| Formula | Symmetry | Method | Result |
|---|---|---|---|
| BaIrP | Cmce, no. 64 | DFT-r2SCAN | ε″ (interband, 0.5 eV) 15; ε″ (interband, 0.75 eV) 16; ε″ (interband, 1 eV) 11; ε″ (interband, 1.25 eV) 8.3; ε″ (interband, 1.5 eV) 11; ε″ (interband, 2 eV) 14 |
| 4H-PbI2 | - | r²SCAN+rVV10 | average electron effective mass 0.39 m_0 |
| Cu4AgSb | F-43m | DFT-r2SCAN | ε″ (interband, 0.5 eV) 27; ε″ (interband, 0.75 eV) 67; ε″ (interband, 1 eV) 77; ε″ (interband, 1.25 eV) 62; ε″ (interband, 1.5 eV) 50; ε″ (interband, 2 eV) 19 |
| Cs3(B12H12)I | R-3m, no. 166 | DFT-r2SCAN | ⟨q_Bader⟩(Cs) 0.87 e; ⟨q_Bader⟩(B) 0.50 e; ⟨q_Bader⟩(H) -0.66 e; ⟨q_Bader⟩(I) -0.78 e |